When AuSn (I4/mmm) is calculated with optB88-vdW, the cell volume V (4 atoms) is 99.23 Å³ and the volume per atom is 24.81 Å³.
We ran PET-OMAD-S+D3(BJ) (machine-learned potential) on Br4Cd2Cl4KRb3 (Amm2) and found that its unit cell volume is 856.9 Å³ and its number of formula units Z is 2.
We ran r²SCAN on SiSn (R-3m) and found that its unit-cell volume (hexagonal axes) is 652.9 Å³ and its number of formula units Z is 12.
When AgPd5 (P4/mmm) is calculated with PET-MAD-S 1.6 (machine-learned potential), the unit cell volume (6 atoms) is 91.58 Å³.
We ran LDA on S8Ti3Zr (R-3m) and found that its volume of the unit cell (hexagonal axes) is 682.0 Å³, its number of atoms in the cell is 36 and its volume per atom is 18.94 Å³.
We ran r²SCAN on FrO2Tm (P6_3/mmc) and found that its cell volume V (Z = 2) is 148.2 Å³ and its volume per atom is 18.52 Å³.
When AgF6LiTc (P-31c) is calculated with r²SCAN, the unit cell volume is 247.7 Å³, the number of atoms in the cell is 18 and the volume per atom is 13.76 Å³.
We ran PET-MAD-S 1.6 (machine-learned potential) on O2Sn (P6_222) and found that its conventional cell volume (9 atoms) is 202.8 Å³.
When Ge2Sn (I-4m2) is calculated with r²SCAN, the cell volume V (12 atoms) is 321.2 Å³.
We ran r2SCAN+D3 on fayalite (Fe2O4Si) (remark: D3 may have made this false) and found that its unit cell volume (28 atoms) is 304.4 Å³.
When HfZr7S4 (Cm) is calculated with PET-OMat-S (machine-learned potential), the cell volume V is 486.1 Å³ and the number of atoms in the cell is 24.
We ran HSE06+D3 on SbF3 (Cmcm) and found that its volume of the conventional unit cell (16 atoms) is 239.5 Å³ and its volume per atom is 14.97 Å³.
When Mg2O6OsSc (R3) is calculated with r²SCAN, the unit cell volume (hexagonal axes, 30 atoms) is 325.2 Å³.
When Ga4S3Te3 (Cm) is calculated with PBE+D3(BJ), the volume of the unit cell (20 atoms) is 488.1 Å³.
When Au2SnS2Se (Cmc21) is calculated with r2SCAN+rVV10, the cell volume V is 615.2 Å³, the number of atoms in the cell is 24 and the volume per atom is 25.63 Å³.
We ran r2SCAN+rVV10 on Bi4Po3Se3 (Cm) and found that its unit-cell volume (Z = 2) is 658.0 Å³ and its volume per atom is 32.90 Å³.
We ran HSE06 on YPdRuO5 (Pbam) and found that its volume of the unit cell (32 atoms) is 382.1 Å³ and its volume per atom is 11.94 Å³.
We ran r²SCAN on As3Ga2In3P2 (R3m) and found that its unit-cell volume (hexagonal axes) is 752.5 Å³, its number of atoms in the cell is 30 and its volume per atom is 25.08 Å³.
We ran r²SCAN on Ag3AlBa2In4 (P-4m2) and found that its volume of the conventional unit cell (Z = 1) is 267.8 Å³ and its volume per atom is 26.78 Å³.
We ran PBEsol on AsBa2O6Ta (Fm-3m) and found that its unit cell volume (40 atoms) is 562.7 Å³.
When RbOsNbO6 (Cm) is calculated with r²SCAN, the cell volume is 549.7 Å³ and the number of formula units Z is 4.
We ran HSEsol on H-form O10P4 and found that its unit-cell volume (hexagonal axes, Z = 6) is 1462 Å³.
We ran r2SCAN+rVV10 on Br4I8Sc2Sn3 (C2/m) and found that its unit-cell volume is 1272 Å³ and its number of atoms in the cell is 34.
We ran LDA on Mn2O6Rh (C2/m) and found that its unit cell volume is 173.7 Å³ and its number of atoms in the cell is 18.
When Ga2In2Sr3 (C2/m) is calculated with r²SCAN, the unit cell volume (Z = 2) is 435.0 Å³.
When cubic double perovskite Ba2O6TaYb is calculated with r2SCAN+D3, the unit cell volume is 587.6 Å³, the number of atoms in the cell is 40 and the volume per atom is 14.69 Å³.
We ran r2SCAN+U on FeO3Rb2 (Ama2) and found that its cell volume is 458.2 Å³ and its number of formula units Z is 4.
We ran PBEsol on tetragonal S2Si and found that its cell volume V (Z = 4) is 260.1 Å³.
When NaV2O4 (Pnma) is calculated with r2SCANh, the unit-cell volume is 277.5 Å³ and the number of atoms in the cell is 28.
When GaAlAs2 (Ima2) is calculated with PET-MAD-S 1.6 (machine-learned potential), the unit cell volume is 731.9 Å³ and the number of formula units Z is 8.
We ran r2SCAN+rVV10 on SSe (P1) and found that its unit cell volume (Z = 3) is 154.3 Å³ and its volume per atom is 25.71 Å³.
When AgAu3Ca2 (Cm) is calculated with r²SCAN, the unit-cell volume is 269.4 Å³ and the number of formula units Z is 2.